{"compound": "LaCmO2Br2", "space_group": "P4mm, tetragonal", "method": "r2SCAN+rVV10 shifted to the HSE06 gap", "refractive index at long wavelengths": 2.09, "electronic permittivity": 4.37, "refractive index at 589 nm": 2.13, "birefringence at long wavelengths": 0.049, "birefringence at 589 nm": 0.052, "Abbe number": 36}
{"compound": "UCa2Li3Se6", "space_group": "C2/m, monoclinic", "method": "r²SCAN", "rms displacement at 298 K (U, a) [Å]": 0.086, "rms displacement at 298 K (U, b) [Å]": 0.087, "rms displacement at 298 K (U, c) [Å]": 0.092, "rms displacement at 298 K (Se, a) [Å]": 0.106, "rms displacement at 298 K (Se, b) [Å]": 0.107, "rms displacement at 298 K (Se, c) [Å]": 0.105}
{"compound": "MnCeKTe3", "space_group": "Cmcm, orthorhombic", "method": "r2SCAN+rVV10", "mean electron mass [m_e]": 28.00}
{"compound": "monoclinic hafnium dioxide", "system": "missing hafnium atom neighboring a titanium-on-hafnium substitution", "method": "HSE", "remark": "some electrons of Ti_Hf–v_Hf(-5) may be the host's own; Ti_Hf–v_Hf(-5) may not be converged; Ti_Hf–v_Hf can rearrange into a lower defect", "net spin moment (charge -5) [μB]": 1}
{"compound": "Pt7CrCa2P3", "space_group": "I-4m2, tetragonal", "method": "r²SCAN", "bulk modulus [GPa]": 165}
{"compound": "AlInBa2Se5", "space_group": "Cmc21, orthorhombic", "method": "r2SCAN+rVV10", "vibrational free energy (50 K) [meV/atom]": 24, "vibrational free energy (100 K) [meV/atom]": 18, "vibrational free energy (298 K) [meV/atom]": -45, "vibrational free energy (600 K) [meV/atom]": -201, "vibrational free energy (1000 K) [meV/atom]": -468}
{"compound": "gallium(III) antimonide (GaSb)", "system": "conduction-band electrons", "method": "HSE06 with spin–orbit coupling", "highest power factor over relaxation time (with a coefficient of at least 100 microvolt per K, 600 K) [×10¹⁰ W/(m K² s)]": 40, "highest power factor over relaxation time (with a coefficient of at least 100 microvolt per K, 900 K) [×10¹⁰ W/(m K² s)]": 99}
{"compound": "InxLa1−xTe (x = 0.733)", "space_group": "Fm-3m, cubic", "system": "substitutionally disordered alloy", "method": "r2SCAN+rVV10", "energy of formation [eV/atom]": -0.78}
{"compound": "Ni2CoMo2Si4", "space_group": "P-3m1, trigonal", "method": "GGA-PBEsol", "elastic constant C33 [GPa]": 298.5, "elastic constant C44 [GPa]": 72.81, "Poisson's ratio (Hill average)": 0.332, "longitudinal speed of sound in a polycrystal [km/s]": 6.712, "transverse speed of sound in a polycrystal [km/s]": 3.364, "elastic Debye temperature [K]": 469.5}
{"compound": "AlInHgTe4", "space_group": "I-4, tetragonal", "method": "optB88-vdW", "hole mass (harmonic mean over directions) [m_e]": 0.175, "shear modulus (Hill average) [GPa]": 15.87, "Young's modulus (Hill average) [GPa]": 41.78, "elastic constant C11 [GPa]": 52.16, "elastic constant C12 [GPa]": 26.40}
{"compound": "Mo2WV", "space_group": "P4/mmm, tetragonal", "method": "r²SCAN", "reflectance (450 nm) [%]": 57, "reflectance (550 nm) [%]": 56, "reflectance (633 nm) [%]": 59, "reflectance (650 nm) [%]": 60}
{"compound": "Mn2AgTl3Se6", "space_group": "C2/m, monoclinic", "method": "r²SCAN", "states at Fermi level with spin-orbit coupling [per eV per atom]": 0.44}
{"compound": "NH4AsO2", "space_group": "P21/c", "method": "r2SCAN+rVV10", "quadrupole coupling size (As) [MHz]": 222, "highest NQR line (As) [MHz]": 114}
{"compound": "C12H25Cl3CuN4", "space_group": "R3, rhombohedral", "method": "r2SCAN+rVV10", "hole mass (along c) [m_e]": 1.6}
{"compound": "MgCdZn3Se5", "space_group": "R3m", "method": "PET-MAD-S 1.6 (machine-learned potential)", "lowest optical phonon at the zone centre (negative if imaginary) [cm⁻¹]": 28.38}
{"compound": "EuLiSb", "space_group": "Pnma, orthorhombic", "method": "r2SCAN+rVV10", "mean Bader charge (Li) [e]": 0.85, "mean Bader charge (Eu) [e]": 1.26, "mean Bader charge (Sb) [e]": -2.11}
{"compound": "ZnSnP2 (110) (I-42d)/CdS (110) (F-43m) interface", "method": "HSE", "remark": "not checked against measurements", "valence offset (film less substrate) [eV]": 1.03, "conduction offset (film less substrate) [eV]": 0.64}
{"compound": "AgPdSr", "space_group": "Imma, orthorhombic", "method": "GGA-PBEsol", "elastic Debye temperature [K]": 238.4}
{"compound": "LaCuAl4Ge2", "space_group": "R-3m", "method": "r²SCAN", "resistivity times mean free path along worst axis [×10⁻¹⁶ Ω m²]": 78.8}
{"compound": "Cu3Y3Sb4", "space_group": "I-43d, cubic", "system": "magnesium-on-yttrium substitution, growth conditions giving the lowest defect formation energy", "method": "r2SCAN with HSE06 band edges", "formation energy with Fermi level at valence band top (charge 0) [eV]": 0.94, "formation energy with Fermi level at valence band top (charge -1) [eV]": 0.95}
{"compound": "B4PAs2Sb", "space_group": "Pmm2, orthorhombic", "method": "PET-MAD-S 1.6 (machine-learned potential)", "volume [Å³/atom]": 14.2}
{"compound": "Rh2CrTi3", "space_group": "Cmmm, orthorhombic", "method": "r²SCAN", "remark": "metallic, and in good metals electrons carry most of the heat", "bulk over shear modulus": 2.36, "longitudinal sound speed [km/s]": 6.35, "transverse sound speed [km/s]": 3.31, "mean sound speed [km/s]": 3.70, "Debye temperature [K]": 454, "minimum lattice thermal conductivity [W/(m K)]": 1.2}
{"compound": "Ti2In2O7", "space_group": "C2/m, monoclinic", "method": "r²SCAN", "distance to the next valence band [eV]": 0.05}
{"compound": "HfTi2Cr2N5", "space_group": "R3m", "system": "+0.8% biaxial strain in the (0001) plane", "method": "DFT-LDA", "density of states within about 0.2 eV of the Fermi level [states/eV per atom]": 0.448, "spin polarisation near the Fermi level [%]": 15.01, "largest spin moment on one atom [μB]": 2.438}